cubic V3Mn3B [Fd-3m, No. 227] by DFT (PBE) → volume of the unit cell 1305 Å³, number of formula units Z 16
BaSrCa2Si2 [P21/m] by r2SCAN meta-GGA → volume of the unit cell 380.5 Å³, number of atoms in the cell 12
trigonal InB2N2P [P3m1, No. 156] by DFT (PBE) → volume of the unit cell (6 atoms) 68.11 Å³
orthorhombic NaAuO2 [Cmcm, No. 63] by PBEsol+D3(BJ) → volume of the unit cell (Z = 4) 225.5 Å³
tetragonal FeB [I41/amd, No. 141] by r2SCAN meta-GGA → volume of the unit cell (16 atoms) 130.7 Å³, volume per atom 8.166 Å³
orthorhombic BeF2 [Amm2, No. 38] by DFT (PBE) → volume of the unit cell (Z = 10) 608.1 Å³, volume per atom 20.27 Å³
rutile WO2 [P42/mnm, No. 136] by DFT-LDA → volume of the unit cell 64.50 Å³, number of atoms in the cell 6
tetragonal Sc2MnNi [P4/mmm, No. 123] by DFT-LDA (remark: doubtful) → volume of the unit cell (Z = 1) 58.51 Å³
orthorhombic Co2MnNiB2 [Fmm2, No. 42] by r2SCAN+rVV10 → volume of the unit cell 214.2 Å³, number of formula units Z 4
orthorhombic PmRe4Si2 [Cmmm, No. 65] by r2SCAN meta-GGA → volume of the unit cell (Z = 2) 237.0 Å³
monoclinic C4H9Cl2F3O3PTeSb [P21/c, No. 14] by r2SCAN+D3(BJ)-ATM → volume of the unit cell (Z = 4) 1260 Å³, volume per atom 13.13 Å³
monoclinic Al2SeF4 [C2/m, No. 12] by r2SCAN+rVV10 → volume of the unit cell 1673 Å³, number of atoms in the cell 112